First-principles data

When Mg$_2$Ba$_2$RbF$_9$ in #160 is calculated with DFT-r2SCAN, the E$_{hull}$ is 11 meV/atom, the cohesive energy (E$_{coh}$) is 5.03 eV/atom and the density ρ is 4.79 g cm⁻³.